Crystal; Symmetry; Functional; Remark; Result
Mn2TiS6; P-3m1, #164; r2SCAN+rVV10; -; "cell volume V (9 atoms) 167.4 Å³; volume per atom 18.60 Å³"
W2Ru3IrCo2; Pmm2; r²SCAN; -; unit cell volume (Z = 1) 106.7 Å³
Ag2MgSbS4; I-4, #82; r2SCAN+rVV10; -; cell volume V (Z = 2) 387.7 Å³
HfSn3O8; P-4m2, #115; CHGNet 0.3.0 (machine-learned potential); -; unit cell volume (12 atoms) 140.7 Å³
Ru4IrPtNi2Al8; Fmm2; GGA-PBEsol; -; conventional cell volume (64 atoms) 831.2 Å³
In3PAsSb; P3m1, #156; LAK; -; unit cell volume (6 atoms) 187.5 Å³
BaCaTi2O6; P4/mmm; CHGNet 0.3.0 (machine-learned potential); -; unit cell volume (10 atoms) 124.5 Å³
BeNi3S4; P-4m2, #115; r2SCAN+rVV10; -; unit cell volume (8 atoms) 121.6 Å³
La2CoAgN; P4/mmm, #123; r²SCAN; -; "cell volume 103.4 Å³; number of atoms in the cell 5"
Sr2CN2F2; P-3m1, #164; PET-MAD-S 1.6 (machine-learned potential); -; "volume of the conventional unit cell (7 atoms) 118.0 Å³; volume per atom 16.86 Å³"
Zn6S5Te; Cm; r²SCAN; -; "volume of the conventional unit cell 502.9 Å³; number of atoms in the cell 24"
GaAlNP; R3m, #160; PET-MAD-S 1.6 (machine-learned potential); -; "unit cell volume (hexagonal axes) 185.6 Å³; number of formula units Z 3"
LiH; R3m; BEEF-vdW; -; "volume of the conventional unit cell (hexagonal axes) 97.84 Å³; number of formula units Z 6; volume per atom 8.153 Å³"
Mg2GeHgO4; R3m, #160; GGA-PBE; -; unit cell volume (hexagonal axes, Z = 3) 343.2 Å³
Y5SiSe5; C2/m, #12; r2SCAN+rVV10; -; "cell volume 571.3 Å³; number of atoms in the cell 22"
CaSc2Au3; P4/mmm, #123; GGA-PBEsol; -; "cell volume V 120.9 Å³; number of atoms in the cell 6; volume per atom 20.15 Å³"
SnGeO4; R-3m, #166; r²SCAN; -; unit cell volume (hexagonal axes, 36 atoms) 883.9 Å³
orthorhombic perovskite CaTiO3; -; r²SCAN; -; "unit-cell volume 224.3 Å³; number of formula units Z 4"
Hf6BSnSi; P-6, #174; BLYP; -; "unit-cell volume 177.9 Å³; number of formula units Z 1"
SrScSi4; I-4m2, #119; r²SCAN; -; volume of the conventional unit cell (12 atoms) 241.6 Å³
Ba3CaPb2; Ibam, #72; r²SCAN; -; "volume of the conventional unit cell 1055 Å³; number of atoms in the cell 24"
InNbO4; P2/c; HSE; -; "unit cell volume 144.2 Å³; number of formula units Z 2"
Sr3PbTe4; Pmmm; r2SCAN+rVV10; -; "unit cell volume (Z = 1) 291.4 Å³; volume per atom 36.42 Å³"
ZrVRe; Imma, #74; GGA-PBEsol; -; "unit cell volume 198.2 Å³; number of atoms in the cell 12; volume per atom 16.51 Å³"
10H-SiC; P3m1; PET-OMat-S (machine-learned potential); -; "cell volume V (Z = 10) 209.8 Å³; volume per atom 10.49 Å³"
Sn2TaSe4Te2; C2/m, #12; HISS; -; unit cell volume (18 atoms) 531.6 Å³
BaGa2GeTe5; P-1; r2SCAN+rVV10; -; "cell volume V 2481 Å³; number of atoms in the cell 72; volume per atom 34.46 Å³"
CaHgSn2(SO4)6; R3, #146; r2SCANh; -; "cell volume (hexagonal axes, Z = 3) 1499 Å³; volume per atom 14.70 Å³"
CaTeMoO6; P-421m, #113; r2SCAN+rVV10; -; "unit cell volume 254.0 Å³; number of atoms in the cell 18"
Co2ZnSn; Fm-3m, #225; HSE; doubtful; "volume of the unit cell 242.8 Å³; number of formula units Z 4; volume per atom 15.18 Å³"
TaW5Rh2; P-4m2, #115; MACE-MPA-0 (machine-learned potential); -; unit-cell volume (8 atoms) 124.9 Å³
HfGeZrTiO8; I-4; GGA-PBEsol; -; "volume of the unit cell 250.0 Å³; number of formula units Z 2"